DFT results

We ran r2SCAN meta-GGA on Sr3CaIr2O9 in P21/c and found that its centroid of the Sr-projected phonon DOS is 123 cm^-1, its centroid of the Ca-projected phonon DOS is 275 cm^-1, its centroid of the Ir-projected phonon DOS is 196 cm^-1 and its centroid of the O-projected phonon DOS is 399 cm^-1.

When Ba4Te3Se in Cmmm is calculated with r²SCAN+rVV10, the centroid of the Ba-projected phonon DOS is 82 cm^-1, the centroid of the Te-projected phonon DOS is 85 cm^-1 and the centroid of the Se-projected phonon DOS is 97 cm^-1.